First-principles data

formula & method & result \\
\hline
hexagonal Co(0001) on an orthorhombic SrCO3(100) substrate & r2SCAN+rVV10 & minimum interfacial distance 2.12 angstrom; interfacial dipole 1.43 eV \\
tetragonal AlInAs2(001) [zincblende (100)] on a cubic PtP2(100) substrate & r2SCAN+rVV10 & minimum interfacial distance 2.37 angstrom \\
cubic Pt(111) on a cubic Si(111) substrate, fit 2 & r2SCAN+rVV10 & minimum interfacial distance 2.29 angstrom; interfacial dipole 0.868 eV \\
cubic CoSi2(110) on an orthorhombic GdAlO3(001) substrate & r2SCAN+rVV10 & minimum interfacial distance 1.75 angstrom; interfacial dipole 1.72 eV \\